CsCaAs (P4/nmm) by N12-SX -> calculated E<sub>g</sub> 2.14 eV
Tl<sub>2</sub>ZrF<sub>6</sub> (P-3m1), at a pressure of 5 GPa by GLLB-SC -> calculated E<sub>g</sub> 7.47 eV
La<sub>6</sub>SbTe<sub>3</sub>S<sub>2</sub> (C2/m), (010) surface plane, 19.6 Å thick layer by r2SCAN meta-GGA -> calculated E<sub>g</sub> 0.00 eV
C<sub>14</sub>H<sub>15</sub>N<sub>5</sub>S<sub>2</sub> (P-1) by HSE06 hybrid DFT -> calculated E<sub>g</sub> 2.96 eV
CaIrInSn (Cmc2<sub>1</sub>), at a pressure of 2 GPa by HSE06 hybrid DFT -> calculated E<sub>g</sub> 0.00 eV
C<sub>6</sub>H<sub>10</sub>N<sub>4</sub>O (P-1) by HSE06 hybrid DFT -> calculated E<sub>g</sub> 5.10 eV
BaSiP<sub>2</sub>O<sub>8</sub> (C2/m), at a pressure of 3 GPa by DD-r2SCANH -> calculated E<sub>g</sub> 9.70 eV
dichloroquinacridone (P-1) by r2SCAN+rVV10 -> calculated E<sub>g</sub> 1.41 eV
Li<sub>4</sub>Al<sub>3</sub>Ge<sub>3</sub>O<sub>12</sub>I sodalite by HSE06 hybrid DFT -> calculated E<sub>g</sub> 4.63 eV
Al<sub>2</sub>AmCl<sub>8</sub> (P2/c) by r2SCAN+rVV10 -> calculated E<sub>g</sub> 1.71 eV
Hf<sub>6</sub>CoSn<sub>2</sub> (P-62m) by r2SCAN meta-GGA -> calculated E<sub>g</sub> 0.00 eV
AuCuZn<sub>2</sub> (Pmmn), -0.8% (001) biaxial strain by DFT-LDA -> calculated E<sub>g</sub> 0.00 eV